DFT results

Formula & Space group & Theory & Remark & Result \\
\hline
YTaGe & I4/mmm & r2SCAN meta-GGA & - & ρ × λ (worst axis) 55.5 ×10⁻¹⁶ Ω m² \\
(S4)(S6)(As4O6)2 & Cm & HSE06+D3 & - & theoretical band gap 1.47 eV \\
Sc$_{2}$SeS$_{2}$ & Pm & ωB97X & doubtful: it includes the strain energy of another functional's geometry & ΔH$_{mix}$ relative to Sc$_{2}$Se$_{3}$ (P21/m) and Sc$_{2}$S$_{3}$ (P21/m) 6.997 meV atom⁻¹ \\
YCu$_{3}$Ge & P4mm & r2SCAN+SOC & - & mean atomic volume 16.3 A^3/atom \\
V$_{3}$NiGa$_{4}$ & Pmn2$_{1}$ & r2SCAN meta-GGA & - & ⟨V$_{Bader}$⟩(V) 11.7 Å³; ⟨V$_{Bader}$⟩(Ni) 13.9 Å³; ⟨V$_{Bader}$⟩(Ga) 15.5 Å³ \\
Ni$_{9}$IrZn$_{2}$ & P4/mmm & r2SCAN meta-GGA & - & N(E$_{F}$) 0.78 per eV per atom \\
Y$_{3}$Ge$_{7}$ & C2/m & r2SCAN meta-GGA & - & mean atomic volume 21.0 A^3/atom \\
BaFe$_{2}$TiO$_{6}$ & Cm & r2SCAN+U & - & ΔE$_{f}$ -2.53 eV/atom \\
CaCe$_{2}$N$_{3}$ & P6$_{3}$/mmc & r2SCAN meta-GGA & - & shear modulus 63 GPa; Young's modulus E 161 GPa \\
SrCa$_{2}$Pd$_{2}$ & P4/mbm & r2SCAN meta-GGA & - & Pd–Pd nearest-neighbor distance 2.82 Å; Ca–Pd nearest-neighbor distance 3.08 Å; Sr–Pd nearest-neighbor distance 3.15 Å \\
rhombohedral NiBr$_{2}$(0001)/trigonal Se(10$\bar{1}$0) junction & - & r2SCAN+rVV10 & - & interfacial work of separation 0.22 J m-2; closest atomic contact across the interface 3.55 Å; interfacial dipole energy 0.03 eV \\
Sc6Rh5Sn & Immm & r2SCAN meta-GGA & - & ε″ (interband, 0.5 eV) 144; ε″ (interband, 0.75 eV) 58; ε″ (interband, 1 eV) 27; ε″ (interband, 1.25 eV) 16; ε″ (interband, 1.5 eV) 12; ε″ (interband, 2 eV) 7.0 \\